With RPBE, we obtain for La2NiGaSi2 (space group Imm2) (compare: mixture) a volume calculated with the RPBE functional of 22.16 Å³/atom and a ΔEf (RPBE) of -0.724 eV per atom.